Simulation summary

Calculations on Li3Tl2Br5 (C2/m) (-0.5% biaxial strain in the (001) plane) with MACE-MPA-0 (machine-learned potential) yield a volume of 29.1 Å³/atom.
Calculations on a chemically disordered alloy of Cu₂ZnGeS₂Se₂ (I4̄2m, No. 121) with DFT-r2SCAN yield a volume of 20.1 Å³/atom.
Calculations on Ti2Fe21B6 (Fm-3m) with r²SCAN+SOC yield an orbital moments (spins along a, Ti) of -0.020 μB.
With DFT-HSE06, we obtain for RbMnTiS₃ (P1̄, No. 2) a calculated band gap of 1.71 eV.
Calculations on As_Se in sodium triselenide (Na₂Se₃) (Pnma, No. 62) (4c lattice site at (0.38, 0.25, 0.2) in reduced coordinates) with DD-RSH-CAM yield a transition level above valence band (+1/0) of 0.33 eV, a transition level below conduction band (+1/0) of 1.46 eV, a transition level above valence band (0/-1) of 1.50 eV and a transition level below conduction band (0/-1) of 0.30 eV.
Calculations on Ca₂Sc₂Si₂O (I4/mmm, No. 139) (600 K) with DFT-r2SCAN yield a cubic forces at classical thermal displacements percent of harmonic of 20, a four phonon percent of heat carrying phonons scattering of 12 and a tunnelling percent of conductivity of 6.
With BEEF-vdW, we obtain for TaZnAl2 (I4/mmm) a resistivity times mean free path, ρλ (in the basal plane) of 14.99 10⁻¹⁶ Ω m² and a resistivity times mean free path, ρλ (along c) of 16.28 10⁻¹⁶ Ω m².
With DFT-r2SCAN, we obtain for Ba3MgGe2 (Ibam) a rms displacement at 298 K (Ge, a) of 0.116 Å, a rms displacement at 298 K (Ge, b) of 0.124 Å and a rms displacement at 298 K (Ge, c) of 0.124 Å.
With r²SCAN+rVV10, we obtain for P6/mmm NbAu₂ (112̄0) on Fm3̄m MgS (100) a shortest distance across of 2.56 Å and an interface dipole of 1.78 eV.
With DFT-r2SCAN, we obtain for Nd₃Ga₅SiO₁₄ (P3, No. 143) an electronic permittivity by r2SCAN of 3.71.
Calculations on a-Te₇₉Ge₁₁Si₁₀ with DFT-HSE06 (remark: a learned potential made the glass) yield a calculated gap without tail states of 1.380 eV.
With DFT-r2SCAN, we obtain for Ca₃Pd₈Ag (R3m, No. 160) a colour CIELAB (L*) of 80, a colour CIELAB (a*) of 1, a colour CIELAB (b*) of 7 and a colour CIELAB (C*) of 7.